{"formula": "K2AgF4", "sg": "Cmce", "xc": "r2SCAN", "ρ [g/cm^3]": 3.54}
{"formula": "glassy Ge₀.₄Ti₀.₂₇Ga₀.₂₅Ta₀.₀₈O₁.₉₁₅", "xc": "r2SCAN", "remark": "a learned potential made the glass", "static dielectric constant ε_0": 12.422}
{"formula": "Pd₆CaSi₄", "sg": "P-6m2, no. 187", "xc": "r2SCAN", "mean net atomic charge of Ca from Bader analysis [e]": 1.40, "mean net atomic charge of Pd from Bader analysis [e]": -0.56, "mean net atomic charge of Si from Bader analysis [e]": 0.50}
{"formula": "Ag₁₄PdPt", "sg": "Amm2, no. 38", "case": "neutral Ag monovacancy (V_Ag) (site 4 of 7), 32-site supercell, all Δμ = 0 relative to the elemental phases", "xc": "HSE06", "remark": "doubtful: it includes the strain energy of another functional's geometry", "formation energy [eV]": 0.66}
{"formula": "LaLi₂KCl₆", "sg": "R3, no. 146", "xc": "r²SCAN+rVV10", "principal EFG component V_zz at the K site [×10²¹ V/m²]": 1.47, "K-site field-gradient asymmetry parameter": 0.00, "magnitude of C_Q(K) [MHz]": 2.14, "highest pure quadrupole resonance frequency of potassium [MHz]": 1.07, "principal EFG component V_zz at the La site [×10²¹ V/m²]": 7.39, "La-site field-gradient asymmetry parameter": 0.00}
{"formula": "SnHf₃N₂", "sg": "P6₃/mmc, no. 194", "xc": "r2SCAN", "ε_2 at 3 eV excluding the intraband (Drude) term": 12, "ε_2 at 5 eV excluding the intraband (Drude) term": 6.2}
{"formula": "Ba₂CdH₆P₄O₁₆(011) slab", "sg": "P2₁/c, no. 14", "case": "outermost layer BaHO₂, subsurface HO, from the bulk band edges", "xc": "HSE06", "surface IP [eV]": 7.74}
{"formula": "CuPdMg₆", "sg": "I4/mmm, no. 139", "xc": "r2SCAN", "B_0 [GPa]": 54}
{"formula": "InGaO₃(11-20) covered by NaBr(100)", "xc": "r²SCAN+rVV10", "ideal work of separation [J m-2]": 0.959, "minimum interfacial distance [Å]": 2.34, "interface dipole potential [eV]": -0.468}
{"formula": "CsCd2NpBr8", "sg": "P-3", "xc": "r²SCAN+rVV10", "saturation magnetic polarisation J_s [T]": 0.11}
{"formula": "Lu₂Ca₂CSb₂", "sg": "I4/mmm, no. 139", "xc": "r²SCAN+rVV10", "density of states at the Fermi level with spin-orbit coupling [per eV per atom]": 0.03}
{"formula": "TlGeSbO₄", "sg": "P2₁/m, no. 11", "xc": "r²SCAN+rVV10", "m_e* [m_e]": 0.84}